- Ba2Zn3InAl4 (space group P-4m2): r²SCAN Ba 5p orbital occupancy per atom 6.0, band center ε_5p − EF of occupied Ba states -13.30 eV, Zn 3d orbital occupancy per atom 10, band center ε_3d − EF of occupied Zn states -7.29 eV, In 5s orbital occupancy per atom 1.1, band center ε_5s − EF of occupied In states -6.01 eV
- Y4Ga12Sn (space group No. 229): r²SCAN Sn 5s orbital occupancy per atom 1.3, band center ε_5s − EF of occupied Sn states -7.62 eV, Sn 5p orbital occupancy per atom 2.5, band center ε_5p − EF of occupied Sn states -4.06 eV